DFT (r2SCAN) predicts that In1 Mn2 [I4/mmm, tetragonal] has a unit cell volume (6 atoms) of 104.4 Å³.

PET-OMAD-S (machine-learned potential) gives cadmium(II) telluride (CdTe) a unit cell volume (Z = 4) of 274.1 Å³.

MACE-MPA-0 (machine-learned potential) gives Ge6 Ti2 W1 [C222, orthorhombic] a unit cell volume (Z = 2) of 284.0 Å³.

DFT (PBEsol) gives GdB3C3 [R3m] a unit cell volume (hexagonal axes, 21 atoms) of 204.6 Å³.

sX-LDA gives Hf3 Pt1 [Pm-3n, cubic] a unit cell volume of 146.0 Å³ and a number of formula units Z of 2.

r²SCAN+rVV10 predicts that As4 Sc3 Th1 [Cmmm, orthorhombic] has a unit cell volume of 355.2 Å³ and a number of atoms in the cell of 16.

MACE-MPA-0 (machine-learned potential) predicts that Al1 Au2 Ba1 Ga1 [Pmm2, orthorhombic] has a unit cell volume (Z = 2) of 234.8 Å³ and a volume per atom of 23.48 Å³.

rev-vdW-DF2 gives Se2 Te6 Ti3 W1 [P3m1, trigonal] a unit cell volume of 305.5 Å³ and a number of formula units Z of 1.